Computed values

Task: estimate the r2SCAN+rVV10 result for NaLiSiB3 in R-3m.
Answer: unit cell volume (hexagonal axes, 36 atoms) 496.1 Å³

Q: What does r2SCAN+D4 give for LiLuF4 in I41/a?
A: The unit cell volume (Z = 4) is 272.9 Å³.

Task: estimate the DFT (r2SCAN) result for monoclinic CeS6Y3 in P21/m.
Answer: volume of the conventional unit cell 477.3 Å³, number of atoms in the cell 20 and volume per atom 23.86 Å³

Q: What does DFT (r2SCAN) give for monoclinic Ba2CaO3 in C2/c?
A: The cell volume V (Z = 8) is 975.4 Å³.

Task: estimate the DFT (r2SCAN) result for hexagonal Co3GaGe2Ti3 in P-62m.
Answer: unit cell volume 124.1 Å³, number of formula units Z 1 and volume per atom 13.79 Å³

Task: estimate the optB86b-vdW result for rock-salt ZrN in Fm-3m.
Answer: unit cell volume 95.97 Å³ and number of formula units Z 4

Task: estimate the r2SCAN+rVV10 result for orthorhombic BiNbO5 in Immm.
Answer: volume of the unit cell (14 atoms) 194.7 Å³

Q: What does DFT (r2SCAN) give for Li47TcO24 in Pm?
A: The unit cell volume is 568.8 Å³ and the number of formula units Z is 1.